Task: estimate the r2SCAN+rVV10 result for CsLiTiBr6 (P312, no. 149).
Answer: energy above hull (E_hull) 71 meV/atom, cohesive energy 3.37 eV/atom and theoretical density 3.50 g cm⁻³

Q: What does DFT (r2SCAN) give for HfZr2TaN4 (P2/m)?
A: The shortest Ta–N distance is 2.22 Å, the shortest Hf–N distance is 2.23 Å and the shortest Zr–N distance is 2.29 Å.

Task: estimate the DD-RSH-CAM result for the F vacancy in SrCF (C2/m, no. 12) (remark: further charges may be stable).
Answer: charge-state transition level (0/+) referenced to the VBM 5.35 eV and donor ionization energy (0/+) 1.72 eV

Q: What does r2SCAN with HSE06 band edges give for Al replacing Zr in ordered SrZr0.75Ti0.25O3 (P-1, no. 2) (1b (0 0 0.5), allowed μi giving the lowest defect E_form) (remark: further charges may be stable)?
A: The defect formation energy at the valence band maximum (q = +1) is 0.69 eV, the defect formation energy at the valence band maximum (q = 0) is 1.32 eV and the defect formation energy at the valence band maximum (q = -1) is 2.32 eV.